Formula; Space group; System; Functional; Atomic volume [Å³/atom]
MgO6Sn5; P4mm, #99; (001) plane strained biaxially by -2%; r2SCAN+D3(BJ); 16.9
2H-tungsten ditelluride; -; -; rev-vdW-DF2; 25.5